Computed values

## orthorhombic BaCuS3Y [Cmcm, No. 63], temperature: 300
r2SCAN+rVV10 results
Λ at κ_cum/κL = 0.5 (r2SCAN phonon BTE, 300 K): 18.1 nm